compound  space group  system  functional  result
Hf2Zr2Se7Te  Pm  -  r²SCAN+D3(BJ)  formation energy per atom -1.50 eV per atom
NiCuAl2  P4/mmm  -  BEEF-vdW  lowest zone-center optical phonon frequency (negative if imaginary) 87.46 cm⁻¹
barium gadolinium indium sulfide Ba3GdInS6  R-3c  -  r²SCAN+rVV10  slope of E_g versus pressure 56.0 meV/GPa; computed V(dE_g/dV) -3.04 eV; fractional change in magnetic moment per fractional change in volume 0.01; bulk modulus under hydrostatic loading 54.3 GPa
Cu (001) deposited on Ti-ended Ti2SC (0001) (211 MAX type)  -  -  r²SCAN+rVV10  W_sep 4.00 J/m²; interfacial work of adhesion (bounded above by 2γ of the metal) 4.00 J/m²; wetting angle θ 10.9 degrees; interfacial separation 2.25 angstrom
La2RuSi3  Fmmm  -  r²SCAN  bare intraband plasma frequency ħω_p 2.51 eV; smallest principal Drude plasma energy ħω_p 2.31 eV; energy of the lowest plasmon mode 13.85 eV; opaque-surface solar absorptance α_sol 49 %; visible transmittance T_vis at a film thickness of 10 nm 28 %; spectral width of the indefinite-permittivity range 0.00 eV
Mg-Ni compound Mg5Ni  C2/m  -  r²SCAN  average Bader charge of Mg 0.95 e
Cd2Zn2S3Te  R3m  -  GGA-PBEsol  lowest zone-center optical phonon frequency (negative if imaginary) 22.47 cm⁻¹
iron tin fluoride FeSnF6  P-1  (110) facet, terminated by F over 2 F, from the bulk band edges  r²SCAN+U  surface EA 5.17 eV
La6SbAs2Se3  C2/m  -  r²SCAN+rVV10  electronic DOS at the Fermi energy 0.40 per eV per atom
lanthanum copper oxide La4CuO7  C2/m  -1.6% uniaxial strain along [100]  r²SCAN  a 13.13 angstrom; unit-cell edge length b 4.079 angstrom; c lattice constant 9.175 angstrom; theoretical density 6.704 g/cm3; average nearest-neighbor distance 2.200 angstrom; shortest O–neighbor distance in the first coordination shell 1.897 angstrom
RbCuCl3  C2/c  -  r²SCAN  largest single-site spin moment (m_max) 0.578 μB
Ca-Ga compound Ca5Ga2  Ibam  -  r²SCAN  plasma frequency 1.12 eV; rms electron group velocity at E_F 2.48 ×10⁵ m/s; product of electrical resistivity ρ and carrier mean free path λ 115 ×10⁻¹⁶ Ω m²; lowest plasma frequency ω_p 0.81 eV; plasma frequency along the direction where it is highest 1.26 eV; ρλ product along the best axis 85.1 ×10⁻¹⁶ Ω m²
potassium gold selenide KAuSe  Cmcm  Ba on the K site (Ba_{K})  r²SCAN+rVV10 with HSE06 band edges  unpaired electron count at charge +1 0.00; unpaired electron count at charge 0 1; unpaired electron count at charge -1 0.00
Zr-Ir-Pd-Sn compound ZrIrPdSn  F-43m  -  r²SCAN  formation energy per atom -0.69 eV per atom
Na2Li2MgZnTe4  Cm  +1.2% uniaxial strain along [010]  GGA-PBEsol  electron effective mass 0.16 m_0
strontium hafnium zirconium oxide Sr4Hf3ZrO12  P-1  hole-type charge carriers  r²SCAN + SOC  Seebeck coefficient (1e+18 cm⁻³ doping, 600 K) 865 μV K⁻¹; Seebeck coefficient (1e+19 cm⁻³ doping, 600 K) 666 μV K⁻¹; Seebeck coefficient (1e+20 cm⁻³ doping, 600 K) 468 μV K⁻¹; Seebeck coefficient (1e+21 cm⁻³ doping, 600 K) 271 μV K⁻¹